Calculated properties

Compound  Space group  Case  Functional  Remark  Result
magnesium chromate  Cmcm  V_Mg  r2SCAN with HSE06 band edges  further charges may be stable  PL FWHM (300 K, electron capture, initial charge -1) 0.52 eV
wurtzite aluminum nitride  P6_3mc  Cr_i  r2SCAN with HSE06 band edges  -  emission linewidth at 300 K for hole capture by the +1 charge state 0.62 eV
CaCsICl2  P4/mmm  -  r2SCAN+rVV10  -  convex hull distance ΔE_hull 43 meV atom⁻¹; atomisation energy per atom 3.79 eV atom⁻¹; density 3.43 g/cm^3; DFT+SOC formation energy -2.374 eV atom⁻¹
NiGe2O6  Pnma  -  r2SCAN meta-GGA  -  atomic volume 9.3 Å^3/atom
UPdPbO6  P-31c  -  r2SCAN meta-GGA  -  zz component of the Pb electric-field-gradient tensor in its principal axis system -8.42 ×10²¹ V/m²; asymmetry parameter η of the Pb EFG tensor 0.00; zz component of the U electric-field-gradient tensor in its principal axis system 37.0 ×10²¹ V/m²; asymmetry parameter η of the U EFG tensor 0.00; zz component of the O electric-field-gradient tensor in its principal axis system 11.1 ×10²¹ V/m²; asymmetry parameter η of the O EFG tensor 0.37
BeMgO2  Pna2_1  (010)-oriented surface, O termination above MgBe, from the bulk band edges  r2SCAN meta-GGA  -  surface ionisation energy 6.36 eV
Zn3MgS4  Pm  (001)-oriented surface, ZnS termination above ZnS and ZnS, from the bulk band edges  HSE06 hybrid DFT  -  CBM depth below vacuum 3.45 eV
Y4PSe3  Cmmm  -  r2SCAN meta-GGA  -  visible light transmittance of a 10 nm film 77 %; spectral width of the hyperbolic regime 0.00 eV; average interband dielectric loss factor ε″ over the 800–2500 nm band 16